Calculated properties

Q: What does r2SCAN+rVV10 shifted to the HSE06 gap give for LiPbYCl6 (P-31c)?
A: The photon energy hν at the 1 per micron onset of direct absorption is 5.16 eV, the calculated offset of the absorption onset above the band gap is 0.22 eV, the photon energy hν at the 10 per micron onset of direct absorption is 5.31 eV, the direct contribution to the absorption coefficient at 589 nm is 0.00 per μm and the ideal solar cell efficiency η (thickness L = 0.5 μm, direct absorption) is 0.0 %.

Q: What does r2SCAN shifted to the HSE06 gap give for BiScF6 (R-3, rhombohedral)?
A: The photon energy hν at the 1 per micron onset of direct absorption is 6.89 eV, the calculated offset of the absorption onset above the band gap is 0.08 eV, the photon energy hν at the 10 per micron onset of direct absorption is 7.09 eV, the direct contribution to the absorption coefficient at 589 nm is 0.00 per μm and the ideal solar cell efficiency η (thickness L = 0.5 μm, direct absorption) is 0.0 %.